Computed values

Calculations on Li3Y2NpTe6 (C2/m) with r2SCAN+rVV10 yield a calculated smallest valence-to-conduction band separation at the same k-point of 1.01 eV and a calculated band gap in the presence of spin-orbit coupling of 0.43 eV. Calculations on Ag5Sc2Cl12 (C2/m, no. 12) with r2SCAN+rVV10 yield a magnetization M of 0.00 Bohr magnetons per atom. Calculations on Sc2CuZn (Fm-3m, no. 225) with r²SCAN yield an incompressibility of 89 GPa. Calculations on Ca6AgZn (I4/mmm, no. 139) with r²SCAN yield an imaginary part of the dielectric constant due to interband transitions at 3 eV of 3.2 and an imaginary part of the dielectric constant due to interband transitions at 5 eV of 3.2.